Computed values

PtScSn [P-62c, hexagonal]
functional: r²SCAN
bulk modulus: 130 GPa